Computed values

Within HSEsol, MgCdPt<sub>2</sub>In<sub>2</sub> (space group P-4m2) is found to have a cell volume of 125.3 Å³ and a number of formula units Z of 1.
Within DFT (PBEsol), BaSrHfZrO6 (space group P4/nmm) is found to have a volume of the conventional unit cell of 284.7 Å³, a number of formula units Z of 2 and a volume per atom of 14.24 Å³.
Within DFT (r2SCAN), Y5Zr2N6F2 (space group R-3m) is found to have a conventional cell volume (hexagonal axes, 45 atoms) of 617.4 Å³ and a volume per atom of 13.72 Å³.
Within DFT (LDA), P<sub>2</sub>S<sub>3</sub> (space group P2<sub>1</sub>/c) is found to have a unit cell volume of 400.3 Å³, a number of formula units Z of 4 and a volume per atom of 20.01 Å³.
CoPt<sub>5</sub>Ni<sub>4</sub> (space group P4/mmm) was studied in DFT (PBEsol), where its cell volume V (10 atoms) equals 128.7 Å³.
Cs2PbF2Br2Cl2 (space group Fmmm) was studied in DFT (PBEsol), where its unit cell volume equals 1117 Å³, its number of formula units Z equals 4 and its volume per atom equals 31.04 Å³.
trigonal NdOSi₃ (space group P-3m1, no. 164) was studied in r²SCAN+rVV10, where its cell volume equals 389.4 Å³ and its number of formula units Z equals 4.
LiCuS (space group P4/nmm) was studied in DFT (r2SCAN), where its volume of the conventional unit cell equals 86.28 Å³ and its number of atoms in the cell equals 6.
InGaN2 (space group R-3m) was studied in DFT (PBE), where its unit cell volume (hexagonal axes, 12 atoms) equals 136.7 Å³.
Within DFT (r2SCAN), pyrochlore Hg<sub>2</sub>Nb<sub>2</sub>O<sub>7</sub> is found to have a volume of the conventional unit cell (88 atoms) of 1152 Å³ and a volume per atom of 13.09 Å³.
Within DFT (r2SCAN), HfH<sub>3</sub> (space group Pm-3n) is found to have a unit cell volume (8 atoms) of 54.56 Å³.
Within MS-PBEl, BaCa (space group Pm-3m) is found to have a volume of the unit cell of 113.1 Å³, a number of formula units Z of 1 and a volume per atom of 56.53 Å³.